Compound & Symmetry & Case & Functional & Remark & Result \\
\hline
enargite-type copper thiophosphate & - & Cu self-interstitial & r2SCAN with HSE06 band edges & further charges may be stable & zero-phonon line energy E$_{ZPL}$ for capture of a hole by the defect with charge -1 1.47 eV; Franck-Condon shift d$_{FC}$ for capture of a hole by a center of charge -1 0.30 eV; mean phonon energy E$_{ph}$ for capture of a hole by the -1 charge state 22 meV; S (Huang–Rhys, lower bound) for h⁺ capture at q = -1 13.7; classical hole capture barrier from the configuration coordinate diagram (initial charge -1) 1.14 eV; PL band maximum ħω_max for radiative capture of a VBM hole in charge state -1 1.17 eV \\
Sr$_{4}$Se$_{3}$S & R$\bar{3}$m & Sr-site vacancy, 6c lattice site at (0, 0, 0.13) in reduced coordinates & r2SCAN+rVV10 with HSE06 band edges & - & zero-phonon energy for electron capture at a centre of charge -1 2.18 eV; reorganization energy for electron capture by the q = -1 defect 0.47 eV; mean energy of the phonons coupled to electron capture by a center of charge -1 20 meV; Huang–Rhys factor (lower bound) for electron capture in the -1 charge state 23.4; classical barrier height E$_{b}$ for radiationless electron capture at defect charge -1 1.53 eV; photoluminescence peak energy for radiative recombination of a conduction-band electron with the defect in charge state -1 1.70 eV \\
α-silicon nitride & - & Y incorporated on the Si sublattice, 6c lattice site at (0.08, 0.51, 0) in reduced coordinates & HSE06 & - & zero-phonon energy for electron capture at a centre of charge 0 4.66 eV; reorganization energy for electron capture by the q = 0 defect 1.75 eV; photoluminescence peak energy for radiative recombination of a conduction-band electron with the defect in charge state 0 2.91 eV; emission FWHM at 300 K for electron capture in charge state 0 0.87 eV \\
SrThBr6 & Pmma & Ta on Th's site & r2SCAN+rVV10 with HSE06 band edges & - & zero-phonon energy for electron capture at a centre of charge +1 2.29 eV; reorganization energy for electron capture by the q = +1 defect 0.60 eV; mean energy of the phonons coupled to electron capture by a center of charge +1 15 meV; Huang–Rhys factor (lower bound) for electron capture in the +1 charge state 38.9; classical barrier height E$_{b}$ for radiationless electron capture at defect charge +1 1.18 eV; photoluminescence peak energy for radiative recombination of a conduction-band electron with the defect in charge state +1 1.69 eV \\
Si2(CN2)N2 & Aea2 & Si on N's site, site 8b at 0.03 0.09 0.06 & r2SCAN with HSE06 band edges & further charges may be stable & zero-phonon energy for electron capture at a centre of charge 0 1.89 eV; reorganization energy for electron capture by the q = 0 defect 0.59 eV; mean energy of the phonons coupled to electron capture by a center of charge 0 114 meV; Huang–Rhys factor (lower bound) for electron capture in the 0 charge state 5.2; classical barrier height E$_{b}$ for radiationless electron capture at defect charge 0 0.72 eV; photoluminescence peak energy for radiative recombination of a conduction-band electron with the defect in charge state 0 1.30 eV \\
olivine-type calcium thiosilicate & - & N incorporated on the S sublattice, 4c lattice site at (0.05, 0.25, 0.72) in reduced coordinates & r2SCAN with HSE06 band edges & - & zero-phonon energy for electron capture at a centre of charge 0 3.16 eV; reorganization energy for electron capture by the q = 0 defect 0.85 eV; mean energy of the phonons coupled to electron capture by a center of charge 0 44 meV; Huang–Rhys factor (lower bound) for electron capture in the 0 charge state 19.4; classical barrier height E$_{b}$ for radiationless electron capture at defect charge 0 1.59 eV; photoluminescence peak energy for radiative recombination of a conduction-band electron with the defect in charge state 0 2.32 eV \\
Li4UO5 & I4/m & S on O's site, site 8h at 0.09 0.71 0 & r2SCAN with HSE06 band edges & - & zero-phonon energy for electron capture at a centre of charge +1 3.04 eV; reorganization energy for electron capture by the q = +1 defect 0.69 eV; mean energy of the phonons coupled to electron capture by a center of charge +1 65 meV; Huang–Rhys factor (lower bound) for electron capture in the +1 charge state 10.6; classical barrier height E$_{b}$ for radiationless electron capture at defect charge +1 2.01 eV; photoluminescence peak energy for radiative recombination of a conduction-band electron with the defect in charge state +1 2.35 eV \\
K2AgSbS4 & Pnn2 & F on S's site, site 4c at 0.04 0.8 0.32 & r2SCAN+rVV10 with HSE06 band edges & - & zero-phonon energy for electron capture at a centre of charge +1 1.32 eV; classical barrier height E$_{b}$ for radiationless electron capture at defect charge +1 0.01 eV \\
monoclinic barium disilicate & - & Ba-site vacancy, Wyckoff position 8f (0.16, 0.45, 0.44) & r2SCAN with HSE06 band edges & further charges may be stable & zero-phonon energy for electron capture at a centre of charge -1 4.08 eV; reorganization energy for electron capture by the q = -1 defect 1.47 eV; mean energy of the phonons coupled to electron capture by a center of charge -1 83 meV; classical barrier height E$_{b}$ for radiationless electron capture at defect charge -1 1.16 eV; photoluminescence peak energy for radiative recombination of a conduction-band electron with the defect in charge state -1 2.61 eV; emission FWHM at 300 K for electron capture in charge state -1 0.86 eV \\
Sc3Ga5O12 & Ia-3d & N on O's site & r2SCAN with HSE06 band edges & further charges may be stable & zero-phonon energy for electron capture at a centre of charge 0 3.30 eV; reorganization energy for electron capture by the q = 0 defect 1.43 eV; mean energy of the phonons coupled to electron capture by a center of charge 0 49 meV; Huang–Rhys factor (lower bound) for electron capture in the 0 charge state 29.3; classical barrier height E$_{b}$ for radiationless electron capture at defect charge 0 0.61 eV; photoluminescence peak energy for radiative recombination of a conduction-band electron with the defect in charge state 0 1.87 eV \\
Pr4Ga2O9 & P21/c & Ga on Pr's site, site 4e at 0.17 0.62 0.57 & r2SCAN with HSE06 band edges & - & zero-phonon energy for electron capture at a centre of charge +2 3.86 eV; classical barrier height E$_{b}$ for radiationless electron capture at defect charge +2 0.01 eV \\
rubidium tetracyanoplatinate & Imma & Pt-site vacancy & r2SCAN with HSE06 band edges & - & zero-phonon line energy E$_{ZPL}$ for capture of a hole by the defect with charge 0 2.18 eV; classical hole capture barrier from the configuration coordinate diagram (initial charge 0) 0.00 eV \\
sphalerite-type cadmium telluride & - & Ni incorporated on the Cd sublattice & r2SCAN+rVV10 with HSE06 band edges & further charges may be stable & zero-phonon line energy E$_{ZPL}$ for capture of a hole by the defect with charge -1 1.16 eV; Franck-Condon shift d$_{FC}$ for capture of a hole by a center of charge -1 0.15 eV; mean phonon energy E$_{ph}$ for capture of a hole by the -1 charge state 12 meV; S (Huang–Rhys, lower bound) for h⁺ capture at q = -1 12.6; classical hole capture barrier from the configuration coordinate diagram (initial charge -1) 1.65 eV; PL band maximum ħω_max for radiative capture of a VBM hole in charge state -1 1.01 eV \\
KScO$_{2}$ & R$\bar{3}$m & C incorporated on the O sublattice & r2SCAN with HSE06 band edges & further charges may be stable & zero-phonon energy for electron capture at a centre of charge +4 3.04 eV; reorganization energy for electron capture by the q = +4 defect 2.10 eV; mean energy of the phonons coupled to electron capture by a center of charge +4 21 meV; Huang–Rhys factor (lower bound) for electron capture in the +4 charge state 97.7; classical barrier height E$_{b}$ for radiationless electron capture at defect charge +4 0.11 eV; photoluminescence peak energy for radiative recombination of a conduction-band electron with the defect in charge state +4 0.95 eV \\
barium calcium tungstate & I4/m & F incorporated on the O sublattice, Wyck. 8h, x/a = 0.24, y/b = 0.3, z/c = 0 & r2SCAN with HSE06 band edges & further charges may be stable & zero-phonon line energy E$_{ZPL}$ for capture of a hole by the defect with charge 0 3.79 eV; Franck-Condon shift d$_{FC}$ for capture of a hole by a center of charge 0 0.91 eV; mean phonon energy E$_{ph}$ for capture of a hole by the 0 charge state 83 meV; S (Huang–Rhys, lower bound) for h⁺ capture at q = 0 11.0; classical hole capture barrier from the configuration coordinate diagram (initial charge 0) 2.27 eV; PL band maximum ħω_max for radiative capture of a VBM hole in charge state 0 2.88 eV \\
NaPr(SeO4)2 & P-1 & interstitial H & r2SCAN with HSE06 band edges & - & zero-phonon line energy E$_{ZPL}$ for capture of a hole by the defect with charge -1 3.14 eV; Franck-Condon shift d$_{FC}$ for capture of a hole by a center of charge -1 1.42 eV; mean phonon energy E$_{ph}$ for capture of a hole by the -1 charge state 52 meV; classical hole capture barrier from the configuration coordinate diagram (initial charge -1) 0.52 eV; PL band maximum ħω_max for radiative capture of a VBM hole in charge state -1 1.72 eV; full width at half maximum of the emission band at 300 K for hole capture at charge -1 0.73 eV \\
tetragonal MgCu$_{2}$SiTe$_{4}$ & I$\bar{4}$2m & Si on the Mg site & r2SCAN+rVV10 with HSE06 band edges & further charges may be stable & zero-phonon energy for electron capture at a centre of charge +1 0.92 eV; reorganization energy for electron capture by the q = +1 defect 0.28 eV; mean energy of the phonons coupled to electron capture by a center of charge +1 20 meV; Huang–Rhys factor (lower bound) for electron capture in the +1 charge state 14.6; classical barrier height E$_{b}$ for radiationless electron capture at defect charge +1 0.35 eV; photoluminescence peak energy for radiative recombination of a conduction-band electron with the defect in charge state +1 0.63 eV \\
GaAlP$_{2}$ & P$\bar{4}$m2 & P-on-Al antisite defect & r2SCAN with HSE06 band edges & - & zero-phonon line energy E$_{ZPL}$ for capture of a hole by the defect with charge +1 1.16 eV; Franck-Condon shift d$_{FC}$ for capture of a hole by a center of charge +1 0.28 eV; mean phonon energy E$_{ph}$ for capture of a hole by the +1 charge state 38 meV; S (Huang–Rhys, lower bound) for h⁺ capture at q = +1 7.3; classical hole capture barrier from the configuration coordinate diagram (initial charge +1) 0.70 eV; PL band maximum ħω_max for radiative capture of a VBM hole in charge state +1 0.88 eV \\
brownmillerite dicalcium aluminate & - & O-site vacancy, 8c lattice site at (0.01, 0.75, 0.24) in reduced coordinates & HSE06 & further charges may be stable & zero-phonon line energy E$_{ZPL}$ for capture of a hole by the defect with charge +1 3.02 eV; Franck-Condon shift d$_{FC}$ for capture of a hole by a center of charge +1 1.43 eV; mean phonon energy E$_{ph}$ for capture of a hole by the +1 charge state 67 meV; S (Huang–Rhys, lower bound) for h⁺ capture at q = +1 21.4; classical hole capture barrier from the configuration coordinate diagram (initial charge +1) 0.44 eV; PL band maximum ħω_max for radiative capture of a VBM hole in charge state +1 1.59 eV \\
RbLuO$_{2}$ & R$\bar{3}$m & O-site vacancy & r2SCAN with HSE06 band edges & further charges may be stable & zero-phonon energy for electron capture at a centre of charge +2 2.52 eV; reorganization energy for electron capture by the q = +2 defect 0.81 eV; mean energy of the phonons coupled to electron capture by a center of charge +2 44 meV; Huang–Rhys factor (lower bound) for electron capture in the +2 charge state 18.3; classical barrier height E$_{b}$ for radiationless electron capture at defect charge +2 0.91 eV; photoluminescence peak energy for radiative recombination of a conduction-band electron with the defect in charge state +2 1.71 eV \\
C15H13F & Cc & H vacancy, site 4a at 0.3 0.29 0.17 & r2SCAN+rVV10 with HSE06 band edges & - & zero-phonon line energy E$_{ZPL}$ for capture of a hole by the defect with charge -1 3.04 eV; Franck-Condon shift d$_{FC}$ for capture of a hole by a center of charge -1 0.14 eV; mean phonon energy E$_{ph}$ for capture of a hole by the -1 charge state 95 meV; PL band maximum ħω_max for radiative capture of a VBM hole in charge state -1 2.90 eV; full width at half maximum of the emission band at 300 K for hole capture at charge -1 0.28 eV \\
dolomite-type BaTi(BO3)2 & R-3 & Nb on Ti's site & r2SCAN with HSE06 band edges & further charges may be stable; The perfect crystal gains by a distortion that a defect or a carrier set off in another calculation, so it is probably unstable at 0 K, and these numbers are for the undistorted form & zero-phonon line energy E$_{ZPL}$ for capture of a hole by the defect with charge 0 3.26 eV; Franck-Condon shift d$_{FC}$ for capture of a hole by a center of charge 0 0.86 eV; mean phonon energy E$_{ph}$ for capture of a hole by the 0 charge state 112 meV; PL band maximum ħω_max for radiative capture of a VBM hole in charge state 0 2.41 eV; full width at half maximum of the emission band at 300 K for hole capture at charge 0 0.74 eV \\
CaSi$_{2}$O$_{5}$ & P$\bar{1}$ & O-site vacancy, 2i site at (0.07, 0.2, 0.39) & r2SCAN with HSE06 band edges & - & zero-phonon line energy E$_{ZPL}$ for capture of a hole by the defect with charge -1 6.36 eV; Franck-Condon shift d$_{FC}$ for capture of a hole by a center of charge -1 1.71 eV; mean phonon energy E$_{ph}$ for capture of a hole by the -1 charge state 71 meV; S (Huang–Rhys, lower bound) for h⁺ capture at q = -1 24.0; classical hole capture barrier from the configuration coordinate diagram (initial charge -1) 3.14 eV; PL band maximum ħω_max for radiative capture of a VBM hole in charge state -1 4.64 eV \\
CsLiHgTe$_{2}$ & I$\bar{4}$m2 & Te self-interstitial & r2SCAN+rVV10 with HSE06 band edges & - & zero-phonon energy for electron capture at a centre of charge +1 1.15 eV; reorganization energy for electron capture by the q = +1 defect 0.46 eV; mean energy of the phonons coupled to electron capture by a center of charge +1 15 meV; Huang–Rhys factor (lower bound) for electron capture in the +1 charge state 30.6; classical barrier height E$_{b}$ for radiationless electron capture at defect charge +1 0.25 eV; photoluminescence peak energy for radiative recombination of a conduction-band electron with the defect in charge state +1 0.69 eV \\
barium ditelluride & I4/mcm & I incorporated on the Te sublattice & r2SCAN+rVV10 with HSE06 band edges & - & zero-phonon line energy E$_{ZPL}$ for capture of a hole by the defect with charge -1 0.57 eV; Franck-Condon shift d$_{FC}$ for capture of a hole by a center of charge -1 0.42 eV; mean phonon energy E$_{ph}$ for capture of a hole by the -1 charge state 11 meV; S (Huang–Rhys, lower bound) for h⁺ capture at q = -1 38.4; classical hole capture barrier from the configuration coordinate diagram (initial charge -1) 0.01 eV \\
Mg$_{2}$CdS$_{3}$ & Fdd2 & Li incorporated on the Cd sublattice & r2SCAN with HSE06 band edges & - & zero-phonon energy for electron capture at a centre of charge 0 2.53 eV; reorganization energy for electron capture by the q = 0 defect 0.86 eV; mean energy of the phonons coupled to electron capture by a center of charge 0 31 meV; Huang–Rhys factor (lower bound) for electron capture in the 0 charge state 27.8; classical barrier height E$_{b}$ for radiationless electron capture at defect charge 0 0.82 eV; photoluminescence peak energy for radiative recombination of a conduction-band electron with the defect in charge state 0 1.67 eV \\
Ba3W2O9 & R-3c & Y on Ba's site & r2SCAN with HSE06 band edges & further charges may be stable & zero-phonon line energy E$_{ZPL}$ for capture of a hole by the defect with charge -1 3.84 eV \\
calcium indate & Fd$\bar{3}$m & Li incorporated on the Ca sublattice & r2SCAN with HSE06 band edges & further charges may be stable & zero-phonon energy for electron capture at a centre of charge 0 2.43 eV; reorganization energy for electron capture by the q = 0 defect 1.04 eV; mean energy of the phonons coupled to electron capture by a center of charge 0 47 meV; Huang–Rhys factor (lower bound) for electron capture in the 0 charge state 22.1; classical barrier height E$_{b}$ for radiationless electron capture at defect charge 0 0.46 eV; photoluminescence peak energy for radiative recombination of a conduction-band electron with the defect in charge state 0 1.39 eV \\
Ba2CaF6 & Immm & O on F's site, site 8l at 0 0.23 0.15 & r2SCAN with HSE06 band edges & - & zero-phonon energy for electron capture at a centre of charge 0 4.59 eV; reorganization energy for electron capture by the q = 0 defect 1.53 eV; mean energy of the phonons coupled to electron capture by a center of charge 0 35 meV; Huang–Rhys factor (lower bound) for electron capture in the 0 charge state 43.7; classical barrier height E$_{b}$ for radiationless electron capture at defect charge 0 1.53 eV; photoluminescence peak energy for radiative recombination of a conduction-band electron with the defect in charge state 0 3.06 eV \\
BaAg2O2 & I41/amd & Ba on Ag's site & r2SCAN with HSE06 band edges & - & zero-phonon line energy E$_{ZPL}$ for capture of a hole by the defect with charge -1 2.68 eV; Franck-Condon shift d$_{FC}$ for capture of a hole by a center of charge -1 1.02 eV; PL band maximum ħω_max for radiative capture of a VBM hole in charge state -1 1.66 eV; full width at half maximum of the emission band at 300 K for hole capture at charge -1 0.55 eV \\
MgSn(BO3)2 & R-3 & B vacancy & r2SCAN with HSE06 band edges & - & zero-phonon energy for electron capture at a centre of charge 0 2.97 eV; classical barrier height E$_{b}$ for radiationless electron capture at defect charge 0 0.00 eV \\
cesium hexafluorohafnate & P$\bar{3}$m1 & F self-interstitial & r2SCAN with HSE06 band edges & further charges may be stable & zero-phonon energy for electron capture at a centre of charge 0 5.28 eV; reorganization energy for electron capture by the q = 0 defect 2.39 eV; mean energy of the phonons coupled to electron capture by a center of charge 0 59 meV; Huang–Rhys factor (lower bound) for electron capture in the 0 charge state 40.5; classical barrier height E$_{b}$ for radiationless electron capture at defect charge 0 0.87 eV; photoluminescence peak energy for radiative recombination of a conduction-band electron with the defect in charge state 0 2.88 eV \\